La2AgP2O in C2/m, C on O's site, in the growth that favours it most / r²SCAN with HSE06 band edges (remark: further charges may be stable) / defect formation energy ΔHD,q (q = +2, EF = EV): 4.73 eV / defect formation energy ΔHD,q (q = -1, EF = EV): 3.96 eV / defect formation energy ΔHD,q (q = -2, EF = EV): 4.14 eV
TeO2 in C2/c, Cl on O's site / r²SCAN+rVV10 with HSE06 band edges (remark: further charges may be stable) / E_ZPL (hole capture, initial charge -1): 2.28 eV / dFC (hole capture, initial charge state -1): 0.72 eV / average vibrational quantum for hole capture by a center of charge -1: 41 meV / lower bound on the electron–phonon coupling strength (Huang–Rhys S) for hole capture at defect charge -1: 17.6 / classical NMP hole-capture barrier (initial charge state -1): 0.85 eV / luminescence band maximum for radiative capture of a hole by the defect with charge -1: 1.56 eV
La5Sn3N in P63/mcm / r²SCAN / optical reflectivity R at 450 nm: 45 % / optical reflectivity R at 550 nm: 46 % / optical reflectivity R at 633 nm: 44 % / optical reflectivity R at 650 nm: 43 %
FeMnSbO6 in P42nm / r²SCAN+U / rms displacement of Mn along c at 298 K: 0.048 Å / rms displacement of Mn perpendicular to c at 298 K: 0.052 Å / rms displacement of Fe along c at 298 K: 0.053 Å / rms displacement of Fe perpendicular to c at 298 K: 0.064 Å / rms displacement of Sb along c at 298 K: 0.046 Å / rms displacement of Sb perpendicular to c at 298 K: 0.051 Å
dysprosium tungstate (Dy2W3O12) in C2/c / r²SCAN / rms vibrational amplitude of Dy in the a direction at 298 K: 0.071 Å / Dy rms displacement from equilibrium along b, ⟨u_b²⟩^(1/2), at 298 K: 0.072 Å / rms displacement of Dy along c at 298 K: 0.070 Å / rms vibrational amplitude of W in the a direction at 298 K: 0.072 Å / W rms displacement from equilibrium along b, ⟨u_b²⟩^(1/2), at 298 K: 0.079 Å / rms displacement of W along c at 298 K: 0.080 Å
CdPbSrO2Br2 in Cm / r²SCAN / rms vibrational amplitude of strontium along a single axis at T = 0 K: 0.045 Å / rms vibrational amplitude of lead along a single axis at T = 0 K: 0.036 Å / rms vibrational amplitude of cadmium along a single axis at T = 0 K: 0.045 Å / rms vibrational amplitude of oxygen along a single axis at T = 0 K: 0.060 Å / rms vibrational amplitude of bromine along a single axis at T = 0 K: 0.052 Å
rutile tin dioxide in P42/mnm, O vacancy next to a Nb atom occupying a Sn lattice site / HSE (remark: shallow levels aren't counted) / most positive stable charge state: 3 e / min. stable charge state: 1 e
ZnPd2Fe in P4/mmm / r²SCAN / magnetic moment: 0.89 μB per atom
CaTl2GeCl6 in R-3 / r²SCAN+rVV10 / electron DOS effective mass: 1.2 m₀ / effective density of states at the conduction band edge at 300 K: 3.5e+19 cm^-3 / E_CB2 − E_CB1: 0.17 eV / hole effective mass mp*: 1.6 m₀ / density-of-states mass md* for holes: 1.4 m₀ / VB effective density of states at 300 K: 4.3e+19 cm^-3
ScZr6Rh2 in C2/m / r²SCAN / hyperbolic bandwidth: 0.00 eV / interband ε2 averaged over 800–2500 nm: 49
Cr3Ta2B4 in P21/c / r²SCAN / average Bader volume of Ta: 11.9 Å³ / average Bader volume of Cr: 9.0 Å³ / average Bader volume of B: 9.5 Å³
Y8NiAg2 in Cm / r²SCAN / ρλ product along the least favorable axis: 49.0 ×10⁻¹⁶ Ω m² / spin polarization P of the electric current: -5 %
GaInSe2 in P42/m / TASK / direction-averaged hole mass mh (harmonic mean): 1.075 m₀ / median optical excitation energy: 6.122 eV
ReK3Cl7 in Cm / r²SCAN+rVV10 / energy above the hull (EAH): 83 meV/atom / crystal binding energy relative to isolated atoms: 3.48 eV atom⁻¹ / density: 2.92 g cm⁻³ / energy of formation including the spin-orbit interaction: -1.664 eV atom⁻¹
BiLa3S2 in P-3m1 / r²SCAN+rVV10 / DOS(EF): 0.43 per eV per atom
Ga2ZnCu4Mn in P4/mmm / GGA-PBEsol / lattice parameter a: 3.795 Å / c: 6.954 Å / density: 8.519 g cm⁻³ / average nearest-neighbor distance: 2.567 Å / average distance between Ga and its 12 nearest neighbours: 2.610 Å
Al4RaS7 in Pmn21 / r²SCAN / atomic volume: 23.4 Å³ per atom
TcTl2F6 in P-3m1 / r²SCAN / vibrational free energy at 50 K: 39 meV/atom / vibrational free energy at 100 K: 33 meV/atom / vibrational free energy at 200 K: 9 meV/atom / vibrational free energy at 298 K: -23 meV/atom / vibrational free energy at 600 K: -164 meV/atom / vibrational free energy at 1000 K: -409 meV/atom
InSc2YN4 in I-4m2, -0.8% biaxial strain in the (001) plane / HSE / calculated VBM–CBM gap: 1.77 eV
IrZr3Sc3Te2 in P-62m / r²SCAN / wavelength of the reflectance dip: 400 nm / reflectance at the local minimum of the reflection spectrum: 41 %
GdYP2O8 in I-4m2 / r²SCAN / magnetic moment: 0.58 μB per atom
CuRh4Ca2Sb3 in P-4m2 / r²SCAN (remark: metallic, and in good metals electrons carry most of the heat) / bulk/shear modulus ratio: 3.85 / vl: 4.47 km/s / transverse elastic wave velocity vt: 1.96 km/s / average sound velocity: 2.21 km/s / Debye temperature (ΘD): 243 K / amorphous limit of the lattice thermal conductivity: 0.63 W/mK
GaIn3As3Sb in R3m / HSE / calculated VBM–CBM gap: 0.31 eV
LiMgBr3 in C2/m / HSE / calculated VBM–CBM gap: 5.57 eV
Co5Fe in P-62m / r²SCAN / magnetic moment: 1.92 μB per atom
Tl4LiBr3I2 in C2/m / r²SCAN / density: 5.904 g cm⁻³ / average nearest-neighbor distance: 3.072 Å / lattice parameter a: 16.20 Å / unit cell dimension b: 4.712 Å / c: 11.54 Å / angle between the a and c axes of the conventional cell: 122.6 °
AuPdFe2 in P4/mmm / r²SCAN / DOS at EF with SOC: 0.58 per eV per atom
amorphous SiO2/largely crystalline HfO2 with a layer of Be-Mg oxide containing 50% Be and 50% Mg / r²SCAN (remark: a learned potential made the glass) / Vth shift: -0.134 V / thickness increase: 1.298 Å / energy per cation with respect to the bulk crystalline oxide: 0.289 eV
Tl2GaVCl6 in P-1 / r²SCAN+U+rVV10 / spacing between the uppermost valence band and the next one of like spin: 0.04 eV
Zn3Ir2Nb2Mg in I-42d / r²SCAN / B0: 183 GPa
triiron aluminide (Fe3Al) in Immm / r²SCAN / ε2 at 3 eV excluding the intraband (Drude) term: 12 / ε2 at 5 eV excluding the intraband (Drude) term: 6.7
In5RbS8 in C2/m, F atom occupying a S lattice site, site 4i at 0.33 0 0.02, in the growth that favours it most / r²SCAN with HSE06 band edges (remark: further charges may be stable) / defect formation energy at mid-gap: -0.17 eV